r2SCAN+rVV10 predicts that α-GaGeTe (0001) covered by scheelite-type ZrGeO4 (001) has a work of separation per unit area of 0.289 J m-2, a shortest distance across the interface of 3.35 Å and a potential step due to the interface dipole of 0.0626 eV. the Boltzmann equation for a metal (r2SCAN, scaled by Ziman's formula, with PBEsol's spin-orbit correction) gives Bi5Th4Ca (Immm) a ρph(77 K) from Ziman's formula (r2SCAN, with any SOC correction) of 11.87 micro-ohm cm. r²SCAN predicts that Y6Mg5In (Cmmm) (remark: metallic, and in good metals electrons carry most of the heat) has a κe (Wiedemann–Franz, 300 K) of 15 W m⁻¹ K⁻¹, a Pugh ratio (K/G) of 1.60, a longitudinal wave speed cL of 4.72 km/s, a transverse speed of sound of 2.75 km/s, an average speed of sound of 3.05 km/s, a θ_Debye of 302 K and a κ_min of 0.63 W m⁻¹ K⁻¹. r²SCAN predicts that amorphous Si93La7 oxynitride with 80% N (remark: a learned potential made the glass) has a DC dielectric constant of 8.944. r²SCAN predicts that stannite CdCu2GeS4 has a phonon-induced slope of Eg(T) at 300 K without thermal expansion of -0.14 meV/K, a fixed-lattice el-ph contribution to ΔEg(ZPR) of -53 meV and a fixed-lattice el-ph ΔEg(300 K) including ZPR of -76 meV. r²SCAN gives ZnFrF4 (I4/mcm) an EFG tensor eigenvalue Vzz for Fr of 2.49 ×10²¹ V/m², a Fr quadrupolar asymmetry parameter ηQ of 0.02, an EFG tensor eigenvalue Vzz for Zn of 1.79 ×10²¹ V/m², a Zn quadrupolar asymmetry parameter ηQ of 0.78, a magnitude of the Zn quadrupole coupling constant of 5.28 MHz and a highest ν_NQR(Zn) of 1.45 MHz. HSE predicts that GaIn2Cd3P3Se3 (Cm) (P = 2 GPa) (remark: without LO-TO splitting) has a highest-frequency Γ mode without LO–TO splitting of 364 cm⁻¹. r2SCAN+rVV10 shifted to the HSE06 gap gives BiMnK (P4/nmm) a static index of refraction (electronic only) of 3.03, an optical permittivity ε_opt of 9.17, a n at 589 nm of 3.78, a long-wavelength birefringence of 0.239, a double refraction for 589 nm light of 0.338 and a direct absorption onset at α = 1 μm⁻¹ of 1.26 eV. r2SCAN+rVV10 predicts that Mn3Cs2S4 (Ibam) has an average Bader volume per Cs atom of 34.4 Å^3, an average Bader volume per Mn atom of 13.4 Å^3 and an average Bader volume per S atom of 30.7 Å^3. r2SCAN+rVV10 gives kesterite ZnCu2SiS4 a BTE-calculated LTC along the a axis at 300 K using r2SCAN of 6.99 W m⁻¹ K⁻¹, a phonon thermal conductivity along b at 300 K from r²SCAN Boltzmann transport calculations of 6.99 W m⁻¹ K⁻¹, a κph ∥ c (300 K, BTE, r2SCAN) of 7.05 W m⁻¹ K⁻¹, a κ-weighted median phonon MFP (r2SCAN, BTE, 300 K) of 167.7 nm, a direction-averaged phonon thermal conductivity of the isotopically pure crystal at 300 K from the Boltzmann transport equation with r2SCAN of 7.07 W m⁻¹ K⁻¹ and a four-phonon contribution to the total scattering rate of heat-carrying phonons at 300 K (BTE, r2SCAN) of 12.2 %. r²SCAN gives ScMnSe3 (C2/m) a magnitude of the Sc quadrupole coupling constant of 3.32 MHz and a highest ν_NQR(Sc) of 0.708 MHz. r²SCAN predicts that In2PdMg2 (I4/mmm) (remark: elastically unstable) has a ρ of 6.19 g/cm3.